tetragonal YPS₄ (I4₁/acd, no. 142), Va(Y) defect, under growth conditions most conducive to the defect, on the 8a site at (0, 0.25, 0.38) by r2SCAN with HSE06 band edges (remark: further charges may be stable) → formation energy (charge +1, Fermi level at VBM) 0.93 eV, formation energy (charge 0, Fermi level at VBM) 2.47 eV, formation energy (charge -1, Fermi level at VBM) 3.33 eV, formation energy (charge -2, Fermi level at VBM) 4.84 eV, formation energy (charge -3, Fermi level at VBM) 6.39 eV
rhombohedral zinc manganese tungsten oxide (Zn₂MnWO₆) (R3, no. 146) by r2SCAN+U → theoretical Eg (direct) 2.31 eV, theoretical E_gap with SO coupling 2.23 eV
hexagonal Sr-Co-In compound Sr₂CoIn₃ (P6₃/mmc, no. 194) by r2SCAN meta-GGA → Sr-site Vzz 3.26 ×10²¹ V/m², η of the EFG at Sr 0.00, Sr quadrupolar coupling constant CQ (absolute value) 24.0 MHz, highest nuclear quadrupole resonance frequency of strontium 4.01 MHz, Co-site Vzz -1.96 ×10²¹ V/m², η of the EFG at Co 0.04
monoclinic cesium sodium cerium sulfide (CsNaCeS₃) (P2₁/m, no. 11) by r2SCAN+rVV10 → effective mass of electrons along the crystallographic b axis 38 m_e
monoclinic potassium strontium niobium phosphide (K₅SrNbP₄) (Cc, no. 9) by r2SCAN meta-GGA → Eg (r2SCAN, no SOC) 1.59 eV
Rh2MnIn (Fm-3m) by r2SCAN meta-GGA → bare plasma frequency ωpl 3.65 eV, rms band velocity at the Fermi level 4.96 ×10⁵ m/s, ρ·λ 19.9 ×10⁻¹⁶ Ω m²
CaAu4Zn (Cmcm) by r2SCAN meta-GGA → PDOS(EF) of calcium 3d orbitals per eV per atom of Ca 0.35, PDOS(EF) of gold 5d orbitals per eV per atom of Au 0.081, PDOS(EF) of zinc 3d orbitals per eV per atom of Zn 0.007
orthorhombic yttrium scandium nitride (YSc₂N₃) (Immm, no. 71) by r2SCAN with spin–orbit coupling → r2SCAN gap with SOC 0.39 eV
Ba2Pd4GaSb3 (P-4m2) by r2SCAN meta-GGA → mass density 7.95 g/cm³
MAX-phase V₂GaC by G0W0 from r2SCAN → hot-electron lifetime at 2 eV (G0W0) 3.17 fs, electron inelastic mean free path λ at 2 eV in the G0W0 approximation 0.7 nm, electron inelastic mean free path λ at 5 eV in the G0W0 approximation 0.5 nm, G0W0 hole lifetime at 2 eV 6.3 fs, hot-hole inelastic mean free path λh at 2 eV from one-shot GW 1.6 nm
rhombohedral praseodymium bismuth telluride (Pr₅Bi₄Te) (R3̄m, no. 166) by rev-vdW-DF2 → ΔEf -1.11 eV atom⁻¹
tetragonal ScIn(AsO₄)₂ (I4̄m2, no. 119), evaluated at temperature T = 600 K by r2SCAN meta-GGA → third-order anharmonic force in classically sampled thermal configurations as a percent of the harmonic force 20, percentage contribution of four-phonon processes to the scattering of heat-carrying phonons 12, percentage contribution of tunneling to thermal conductivity 19
K4PbU3O12 (Im-3m) by r2SCAN meta-GGA → average Bader charge of K 0.87 e, average Bader charge of Pb 1.49 e, average Bader charge of U 2.98 e, average Bader charge of O -1.16 e
triclinic C₂₄H₂₆N₂O₁₈ (P1̄, no. 2) by r2SCAN+rVV10 → ΔEf -0.62 eV atom⁻¹
orthorhombic Ti-In compound Ti₂In (Cmcm, no. 63) by HSEsol → lowest optical-branch frequency at the BZ center (negative for an imaginary mode) 28.68 cm-1
CsRbInBr3 (Cmmm) by r2SCAN+rVV10 → Rb quadrupolar coupling constant CQ (absolute value) 1.25 MHz, highest nuclear quadrupole resonance frequency of rubidium 0.697 MHz, In-site Vzz 1.23 ×10²¹ V/m², η of the EFG at In 0.72, In quadrupolar coupling constant CQ (absolute value) 22.9 MHz, highest nuclear quadrupole resonance frequency of indium 3.65 MHz